Ge2STe (space group No. 11) / HSE06 with spin–orbit coupling / σ/τ (undoped, 600 K): 0.0024 ×10¹⁸ per Ω m s / σ/τ (undoped, 900 K): 0.084 ×10¹⁸ per Ω m s
Al6Cd4O12S (space group No. 217) / DFT-r2SCAN / maximum Pockels coefficient r_max: 2.16 pm/V / max. electro-optic FOM (n³r): 11.6 pm/V / max. EO figure of merit n³r/εr (εr parallel to the field): 1.74 pm/V / RI: 1.753
Au2CaS4Sn (space group No. 23), conduction electrons / r²SCAN with spin–orbit coupling / 300 K Seebeck coefficient when doped to 1e+18 carriers per cubic centimeter: -409 μV/K / 300 K Seebeck coefficient when doped to 1e+19 carriers per cubic centimeter: -216 μV/K / 300 K Seebeck coefficient when doped to 1e+20 carriers per cubic centimeter: -69 μV/K / 300 K Seebeck coefficient when doped to 1e+21 carriers per cubic centimeter: -17 μV/K
L12-ordered CoNi3 / PBEsol+SOC / electronic DOS in a window of about ±0.4 eV centered on the Fermi energy: 1.414 states/eV per atom / maximum spin magnetic moment on a single atom: 1.692 μB / largest magnitude of the atomic orbital moment μL: 0.100 μB [measured: CoNi3 (Fm-3m): ordered moment 1.9 μB (for Co, neutron diffraction)]
Cu2MoO12Sr4W (space group No. 83) / DFT-r2SCAN / net spin moment: 0.0 μB/atom
BaCaO8S2 (space group No. 148) / HSE06+BSE / Eb (lowest direct exciton): 1.067 eV / refractive index at 589 nm including excitonic effects: 1.704
Hf2P3Y (space group No. 71) / DFT-r2SCAN (remark: metallic, and in good metals electrons carry most of the heat) / Pugh ratio (K/G): 1.61 / compressional wave velocity: 5.52 km s⁻¹ / transverse sound velocity: 3.21 km s⁻¹ / average sound velocity: 3.56 km s⁻¹ / Debye temperature: 396 K / κL,min: 0.93 W m⁻¹ K⁻¹
CuMgO7P2 (space group No. 2) / DFT-r2SCAN / stiffness coefficient c11: 187 GPa / stiffness coefficient c12: 95.0 GPa / stiffness coefficient c13: 94.5 GPa / stiffness coefficient c22: 289 GPa / stiffness coefficient c23: 67.1 GPa / stiffness coefficient c33: 170 GPa